{"formula": "monoclinic In2MgTe2Se2", "sg": "C2, #5", "xc": "r2SCAN+rVV10", "energy above hull [meV/atom]": 41, "cohesive energy [eV/atom]": 3.25, "density [g/cm³]": 4.98, "formation energy with spin-orbit coupling [eV/atom]": -0.742}
{"formula": "tetragonal IrNdAs", "sg": "I41md, #109", "xc": "MS-B86bl", "remark": "doubtful: it includes the strain energy of another functional's geometry", "formation energy [eV per atom]": -0.85}
{"formula": "tetragonal Sn2PdRhLa", "sg": "P4/nmm, #129", "case": "Mössbauer hyperfine parameters of 119Sn", "xc": "DFT (r2SCAN)", "mean isomer shift against CaSnO3 or SnO2 [mm/s]": 1.72}
{"formula": "tetragonal GaAuNi2", "sg": "P4/mmm, #123", "xc": "DFT (r2SCAN)", "reflectance (450 nm) [%]": 53, "reflectance (550 nm) [%]": 58, "reflectance (633 nm) [%]": 63, "reflectance (650 nm) [%]": 63}